{"formula": "F-43m GaSb(110) with a Pm-3m LaZn(110) overlayer", "xc": "r2SCAN+rVV10", "smallest cross-interface atomic separation [Å]": 2.61, "potential step due to the interface dipole [eV]": -1.02}
{"formula": "Pn-3m Cu2O(111) with a P2_13 CoSi(111) overlayer", "xc": "r2SCAN+rVV10", "smallest cross-interface atomic separation [Å]": 1.66, "potential step due to the interface dipole [eV]": 0.51}
{"formula": "Pnma CaTiO3(010) with a Pnnm Pd2B(101) overlayer", "xc": "r2SCAN+rVV10", "smallest cross-interface atomic separation [Å]": 2.25, "potential step due to the interface dipole [eV]": 2.48}
{"formula": "P4/nmm PbClF(001) with an Im-3m Ta(110) overlayer", "xc": "r2SCAN+rVV10", "smallest cross-interface atomic separation [Å]": 2.51, "potential step due to the interface dipole [eV]": 0.59}
{"formula": "Fm-3m NiO(100) with a Fd-3m MgAl2O4(100) overlayer", "xc": "r2SCAN+rVV10", "smallest cross-interface atomic separation [Å]": 1.88}
{"formula": "R-3c RhF3(0001) with a Fm-3m Ag(111) overlayer, lattice match 2", "xc": "r2SCAN+rVV10", "smallest cross-interface atomic separation [Å]": 2.30, "potential step due to the interface dipole [eV]": -2.70}
{"formula": "F-43m TiPtSn(110) with a P2_13 CoSi(110) overlayer", "xc": "r2SCAN+rVV10", "smallest cross-interface atomic separation [Å]": 2.38, "potential step due to the interface dipole [eV]": 0.98}
{"formula": "P4/nmm BaHfN2(001) with a Fm-3m ThSe(100) overlayer", "xc": "r2SCAN+rVV10", "smallest cross-interface atomic separation [Å]": 2.51, "potential step due to the interface dipole [eV]": 2.46}
{"formula": "F-43m BP(100) with a R-3m HgIn(11-20) overlayer", "xc": "r2SCAN+rVV10", "smallest cross-interface atomic separation [Å]": 2.32, "potential step due to the interface dipole [eV]": -1.35}
{"formula": "Fm-3m MgS(100) with a Cmcm Zr3AlN(021) overlayer", "xc": "r2SCAN+rVV10", "smallest cross-interface atomic separation [Å]": 2.66, "potential step due to the interface dipole [eV]": 1.44}
{"formula": "I4/mmm Rb2CaH4(001) with a Pm-3m ScRh3(100) overlayer", "xc": "r2SCAN+rVV10", "smallest cross-interface atomic separation [Å]": 1.78, "potential step due to the interface dipole [eV]": 4.14}
{"formula": "F-43m AlSb(100) with a Pm-3m PbTiO3(100) overlayer", "xc": "r2SCAN+rVV10", "smallest cross-interface atomic separation [Å]": 1.83}
{"formula": "R3m BaTiO3(11-20) with a P6_3/mmc Hf(10-11) overlayer", "xc": "r2SCAN+rVV10", "smallest cross-interface atomic separation [Å]": 2.11, "potential step due to the interface dipole [eV]": 0.50}
{"formula": "I4/m CsAgO(101) with a Fm-3m Ag(111) overlayer", "xc": "r2SCAN+rVV10", "smallest cross-interface atomic separation [Å]": 2.21, "potential step due to the interface dipole [eV]": 3.11}
{"formula": "C2/c Nb2O5(100) with a P4_12_12 SiO2(101) overlayer", "xc": "r2SCAN+rVV10", "smallest cross-interface atomic separation [Å]": 1.63}
{"formula": "P42/mnm RuO2(100) on Pnnm FeP2(010)", "xc": "r2SCAN+rVV10", "smallest cross-interface atomic separation [Å]": 1.56, "potential step due to the interface dipole [eV]": 0.67}
{"formula": "R-3m Bi2GeTe4(0001) with a Pm-3m Ti3AlC(111) overlayer", "xc": "r2SCAN+rVV10", "smallest cross-interface atomic separation [Å]": 2.70}
{"formula": "I-4 InPS4(100) with a Fm-3m Pt(100) overlayer", "xc": "r2SCAN+rVV10", "smallest cross-interface atomic separation [Å]": 2.23, "potential step due to the interface dipole [eV]": -0.07}
{"formula": "P-62m Pd2Si(11-21) on R-3m LiCoO2(0001)", "xc": "r2SCAN+rVV10", "smallest cross-interface atomic separation [Å]": 2.74, "potential step due to the interface dipole [eV]": 2.79}
{"formula": "Fm-3m ScN(100) with a P6_3/mmc Zr(10-10) overlayer", "xc": "r2SCAN+rVV10", "smallest cross-interface atomic separation [Å]": 2.14, "potential step due to the interface dipole [eV]": 0.76}
{"formula": "P4_2/mnm ZnF2(110) with a P-6m2 MoP(10-10) overlayer", "xc": "r2SCAN+rVV10", "smallest cross-interface atomic separation [Å]": 1.88, "potential step due to the interface dipole [eV]": -0.219}
{"formula": "F-43m CdTe(100) with an I4/mmm In(001) overlayer", "xc": "r2SCAN+rVV10", "smallest cross-interface atomic separation [Å]": 3.04, "potential step due to the interface dipole [eV]": -0.517}
{"formula": "P42/mnm IrO2(110) on I-42d CuPN2(101)", "xc": "r2SCAN+rVV10", "smallest cross-interface atomic separation [Å]": 1.46, "potential step due to the interface dipole [eV]": 0.97}
{"formula": "Pnma NiGe(101) on I4/mmm Ca4P2O(001), fit 2", "xc": "r2SCAN+rVV10", "smallest cross-interface atomic separation [Å]": 2.43, "potential step due to the interface dipole [eV]": 2.23}
{"formula": "F-43m InP(110) with a P-6m2 WN(10-10) overlayer", "xc": "r2SCAN+rVV10", "smallest cross-interface atomic separation [Å]": 2.44, "potential step due to the interface dipole [eV]": 0.42}
{"formula": "I4/mmm La2O2Te(103) with an I4/mmm WSi2(110) overlayer, lattice match 3", "xc": "r2SCAN+rVV10", "smallest cross-interface atomic separation [Å]": 1.76, "potential step due to the interface dipole [eV]": 1.43}
{"formula": "Pnnm RuAs2(010) with a Pnma NiSi(011) overlayer", "xc": "r2SCAN+rVV10", "smallest cross-interface atomic separation [Å]": 2.28, "potential step due to the interface dipole [eV]": -0.09}
{"formula": "Fm-3m Al(111) on Pna21 BeSiN2(100), fit 3", "xc": "r2SCAN+rVV10", "smallest cross-interface atomic separation [Å]": 1.91, "potential step due to the interface dipole [eV]": -0.115}
{"formula": "P6_3/mmc LaSeF(10-10) with a Fm-3m ScSb(100) overlayer", "xc": "r2SCAN+rVV10", "smallest cross-interface atomic separation [Å]": 2.02, "potential step due to the interface dipole [eV]": 0.539}
{"formula": "F-43m CdTe(110) with a Fd-3m LuIr2(111) overlayer", "xc": "r2SCAN+rVV10", "smallest cross-interface atomic separation [Å]": 2.54, "potential step due to the interface dipole [eV]": -0.07}
{"formula": "R-3m Sb2Te3(0001) with a Pm-3m PdCu3(100) overlayer", "xc": "r2SCAN+rVV10", "smallest cross-interface atomic separation [Å]": 2.49, "potential step due to the interface dipole [eV]": 0.58}
{"formula": "Amm2 BaTiO3(100) with a P4_2/mnm RuO2(110) overlayer", "xc": "r2SCAN+rVV10", "smallest cross-interface atomic separation [Å]": 1.87, "potential step due to the interface dipole [eV]": -0.18}